DFT results

Crystal  Symmetry  System  Theory  Result
Nb6RuPd  Pm-3  (111) surface, ending in half a plane of Pd over 3 Nb  DFT (r2SCAN)  tensile surface stress averaged over directions 3.3 N/m
Cr1 F6 Mo1  R-3  600 K  r2SCAN+U  lattice thermal conductivity (a) 4.6 W/(m K); lattice thermal conductivity (b) 4.6 W/(m K); lattice thermal conductivity (c) 6.7 W/(m K)